Simulation summary

CaIn2Bi2 (space group Cmcm) was studied in r2SCAN+rVV10, where its mean Bader basin volume V_Bader of Ca equals 15.4 Å^3, its mean Bader basin volume V_Bader of In equals 27.2 Å^3 and its mean Bader basin volume V_Bader of Bi equals 37.5 Å^3.